Calculated properties

When InAgBaTe3 (space group P21/m) is calculated with r2SCAN + SOC, the bandgap (r2SCAN, SOC included) is 0.57 eV.

We ran r2SCAN + SOC on CaIn2P2 (space group R-3m) and found that its bandgap (r2SCAN, SOC included) is 0.84 eV.

When Sn2Na6S7 (space group C2/c) is calculated with r2SCAN + SOC, the bandgap (r2SCAN, SOC included) is 2.65 eV.

We ran r2SCAN + SOC on TiY3Li3S8 (space group R-3m) and found that its bandgap (r2SCAN, SOC included) is 1.43 eV.

When C5H5Br2N3 (space group Pbcn) is calculated with r2SCAN + SOC, the bandgap (r2SCAN, SOC included) is 2.90 eV.